SnSb2Te4 [R-3m, No. 166], free carriers (electrons) by r2SCAN + spin-orbit coupling (remark: The undoped crystal's own electrons and holes change the coefficient by 10 μV/K or more up to 10¹⁸ per cm³ at 300 K, up to 10¹⁹ at 600 K and up to 10²⁰ at 900 K, and the second set's often at heavier doping and lower temperature too. Those values, of which some even have their sign reversed, hang on the gap, and on giving electrons and holes the same relaxation time. r2SCAN usually makes a gap too narrow. HSE06 gives these bands a gap of 0.12 eV) → thermopower S with 1e+19 carriers/cm³ at room temperature -145 μV/K, thermopower S with 1e+20 carriers/cm³ at room temperature -53 μV/K
BaLaCuTe2Se [Cmcm, No. 63], hole-type charge carriers by HSE06 + spin-orbit coupling → thermopower S with 1e+18 carriers/cm³ at room temperature 457 μV/K, thermopower S with 1e+19 carriers/cm³ at room temperature 272 μV/K, thermopower S with 1e+20 carriers/cm³ at room temperature 128 μV/K, thermopower S with 1e+21 carriers/cm³ at room temperature 31 μV/K
stannite Cu2ZnGeS4, free carriers (electrons) by HSE06 + spin-orbit coupling → thermopower S with 1e+18 carriers/cm³ at room temperature -297 μV/K, thermopower S with 1e+19 carriers/cm³ at room temperature -127 μV/K, thermopower S with 1e+20 carriers/cm³ at room temperature -72 μV/K
KLaO2 [R-3m], electrons by r2SCAN + spin-orbit coupling → thermopower S with 1e+18 carriers/cm³ at room temperature -574 μV/K, thermopower S with 1e+19 carriers/cm³ at room temperature -376 μV/K, thermopower S with 1e+20 carriers/cm³ at room temperature -188 μV/K, thermopower S with 1e+21 carriers/cm³ at room temperature -56 μV/K
Ba2GeTe2Se2 [P21/m, No. 11], free carriers (electrons) by HSE06 + spin-orbit coupling → thermopower S with 1e+18 carriers/cm³ at room temperature -524 μV/K, thermopower S with 1e+19 carriers/cm³ at room temperature -327 μV/K, thermopower S with 1e+20 carriers/cm³ at room temperature -135 μV/K, thermopower S with 1e+21 carriers/cm³ at room temperature -25 μV/K
LaIr4B4 [P42/n], electrons by HSE06 + spin-orbit coupling → thermopower S with 1e+18 carriers/cm³ at room temperature 5 μV/K, thermopower S with 1e+19 carriers/cm³ at room temperature 6 μV/K, thermopower S with 1e+20 carriers/cm³ at room temperature 7 μV/K, thermopower S with 1e+21 carriers/cm³ at room temperature 10 μV/K
wurtzite CuI, free carriers (electrons) by HSE06 + spin-orbit coupling → thermopower S with 1e+18 carriers/cm³ at room temperature -285 μV/K, thermopower S with 1e+19 carriers/cm³ at room temperature -115 μV/K, thermopower S with 1e+20 carriers/cm³ at room temperature -30 μV/K
SrCa2SbN [P4/mmm, No. 123], hole-type charge carriers by r2SCAN + spin-orbit coupling (remark: The undoped crystal's own electrons and holes change the coefficient by 10 μV/K or more up to 10¹⁸ per cm³ at 600 K and up to 10¹⁹ at 900 K, and the second set's often at heavier doping and lower temperature too. Those values hang on the gap, and on giving electrons and holes the same relaxation time. r2SCAN usually makes a gap too narrow. HSE06 gives these bands a gap of 0.87 eV) → thermopower S with 1e+18 carriers/cm³ at room temperature 334 μV/K, thermopower S with 1e+19 carriers/cm³ at room temperature 165 μV/K, thermopower S with 1e+20 carriers/cm³ at room temperature 64 μV/K, thermopower S with 1e+21 carriers/cm³ at room temperature 30 μV/K
CuPt-ordered In0.5Ga0.5P, free carriers (electrons) by HSE06 + spin-orbit coupling → thermopower S with 1e+18 carriers/cm³ at room temperature -230 μV/K, thermopower S with 1e+19 carriers/cm³ at room temperature -82 μV/K, thermopower S with 1e+20 carriers/cm³ at room temperature -35 μV/K
lead zirconium sulfide (PbZrS3) [Pnma, No. 62], hole-type charge carriers by HSE06 + spin-orbit coupling → thermopower S with 1e+18 carriers/cm³ at room temperature 533 μV/K, thermopower S with 1e+19 carriers/cm³ at room temperature 337 μV/K, thermopower S with 1e+20 carriers/cm³ at room temperature 157 μV/K, thermopower S with 1e+21 carriers/cm³ at room temperature 35 μV/K
ordered Mg0.25Hg0.5Cd0.25S [I-42m, No. 121], hole-type charge carriers by HSE06 + spin-orbit coupling → thermopower S with 1e+18 carriers/cm³ at room temperature 576 μV/K, thermopower S with 1e+19 carriers/cm³ at room temperature 380 μV/K, thermopower S with 1e+20 carriers/cm³ at room temperature 197 μV/K, thermopower S with 1e+21 carriers/cm³ at room temperature 73 μV/K
C24H20BRb [I-42m, No. 121], hole-type charge carriers by r2SCAN + spin-orbit coupling (remark: The holes are so heavy that they may hop rather than move in bands, which the calculation assumes) → thermopower S with 1e+18 carriers/cm³ at room temperature 806 μV/K, thermopower S with 1e+19 carriers/cm³ at room temperature 607 μV/K, thermopower S with 1e+20 carriers/cm³ at room temperature 408 μV/K, thermopower S with 1e+21 carriers/cm³ at room temperature 204 μV/K
strontium lanthanum gallium oxide (SrLaGa3O7) [Cmm2, No. 35], hole-type charge carriers by HSE06 + spin-orbit coupling → thermopower S with 1e+18 carriers/cm³ at room temperature 607 μV/K, thermopower S with 1e+19 carriers/cm³ at room temperature 410 μV/K, thermopower S with 1e+20 carriers/cm³ at room temperature 224 μV/K, thermopower S with 1e+21 carriers/cm³ at room temperature 91 μV/K
Ba3SrTa2O9 [P63/m], electrons by r2SCAN + spin-orbit coupling → thermopower S with 1e+18 carriers/cm³ at room temperature -540 μV/K, thermopower S with 1e+19 carriers/cm³ at room temperature -344 μV/K, thermopower S with 1e+20 carriers/cm³ at room temperature -165 μV/K, thermopower S with 1e+21 carriers/cm³ at room temperature -96 μV/K
Ag2SiTe3 [Cc, No. 9], hole-type charge carriers by HSE06 + spin-orbit coupling → thermopower S with 1e+18 carriers/cm³ at room temperature 407 μV/K, thermopower S with 1e+19 carriers/cm³ at room temperature 228 μV/K, thermopower S with 1e+20 carriers/cm³ at room temperature 105 μV/K, thermopower S with 1e+21 carriers/cm³ at room temperature 45 μV/K
ordered AgSn0.5Si0.5Te2 [Fmm2, No. 42], hole-type charge carriers by HSE06 + spin-orbit coupling → thermopower S with 1e+18 carriers/cm³ at room temperature 495 μV/K, thermopower S with 1e+19 carriers/cm³ at room temperature 300 μV/K, thermopower S with 1e+20 carriers/cm³ at room temperature 131 μV/K, thermopower S with 1e+21 carriers/cm³ at room temperature 48 μV/K
SrSnOTe [Pnma, No. 62], hole-type charge carriers by HSE06 + spin-orbit coupling → thermopower S with 1e+18 carriers/cm³ at room temperature 470 μV/K, thermopower S with 1e+19 carriers/cm³ at room temperature 273 μV/K, thermopower S with 1e+20 carriers/cm³ at room temperature 100 μV/K, thermopower S with 1e+21 carriers/cm³ at room temperature 23 μV/K
AgAlGeO4 [I-4, No. 82], hole-type charge carriers by HSE06 + spin-orbit coupling → thermopower S with 1e+18 carriers/cm³ at room temperature 768 μV/K, thermopower S with 1e+19 carriers/cm³ at room temperature 570 μV/K, thermopower S with 1e+20 carriers/cm³ at room temperature 373 μV/K, thermopower S with 1e+21 carriers/cm³ at room temperature 183 μV/K
potassium copper antimonide (K5CuSb2) [R-3m, No. 166], free carriers (electrons) by HSE06 + spin-orbit coupling → thermopower S with 1e+18 carriers/cm³ at room temperature -290 μV/K, thermopower S with 1e+19 carriers/cm³ at room temperature -117 μV/K, thermopower S with 1e+20 carriers/cm³ at room temperature -40 μV/K
MgSeO4 [Pnma], electrons by r2SCAN + spin-orbit coupling → thermopower S with 1e+18 carriers/cm³ at room temperature -416 μV/K, thermopower S with 1e+19 carriers/cm³ at room temperature -225 μV/K, thermopower S with 1e+20 carriers/cm³ at room temperature -76 μV/K
technetium phosphide (Tc2P3) [C2/m, No. 12], free carriers (electrons) by r2SCAN + spin-orbit coupling (remark: The undoped crystal's own electrons and holes change the coefficient by 10 μV/K or more up to 10²¹ per cm³ at 300 K, up to 10²¹ at 600 K and up to 10²¹ at 900 K, and the second set's often at heavier doping and lower temperature too. Those values, of which some even have their sign reversed, hang on the overlap, and on giving electrons and holes the same relaxation time. r2SCAN can close a real gap. HSE06 gives these bands no gap) → thermopower S with 1e+18 carriers/cm³ at room temperature 7 μV/K, thermopower S with 1e+19 carriers/cm³ at room temperature 7 μV/K, thermopower S with 1e+20 carriers/cm³ at room temperature 7 μV/K, thermopower S with 1e+21 carriers/cm³ at room temperature 1 μV/K
SrZnPF [P4/nmm, No. 129], hole-type charge carriers by r2SCAN + spin-orbit coupling (remark: The undoped crystal's own electrons and holes change the coefficient by 10 μV/K or more up to 10¹⁸ per cm³ at 900 K, and the second set's often at heavier doping and lower temperature too. Those values hang on the gap, and on giving electrons and holes the same relaxation time. r2SCAN usually makes a gap too narrow. HSE06 gives these bands a gap of 1.69 eV) → thermopower S with 1e+18 carriers/cm³ at room temperature 627 μV/K, thermopower S with 1e+19 carriers/cm³ at room temperature 429 μV/K, thermopower S with 1e+20 carriers/cm³ at room temperature 233 μV/K, thermopower S with 1e+21 carriers/cm³ at room temperature 55 μV/K
barium magnesium fluoride (BaMgF4) [Cmcm, No. 63], hole-type charge carriers by r2SCAN + spin-orbit coupling (remark: The holes are so heavy that they may hop rather than move in bands, which the calculation assumes) → thermopower S with 1e+18 carriers/cm³ at room temperature 811 μV/K, thermopower S with 1e+19 carriers/cm³ at room temperature 613 μV/K, thermopower S with 1e+20 carriers/cm³ at room temperature 416 μV/K, thermopower S with 1e+21 carriers/cm³ at room temperature 228 μV/K
alpha-Li3AlH6, hole-type charge carriers by r2SCAN + spin-orbit coupling → thermopower S with 1e+18 carriers/cm³ at room temperature 670 μV/K, thermopower S with 1e+19 carriers/cm³ at room temperature 472 μV/K, thermopower S with 1e+20 carriers/cm³ at room temperature 276 μV/K, thermopower S with 1e+21 carriers/cm³ at room temperature 101 μV/K